With r²SCAN, with polar phonons by Feynman's polaron, we obtain for LuBi2O4I in P4/mmm a phonon-renormalised electron mass (Fröhlich polaron) of 0.287 m₀.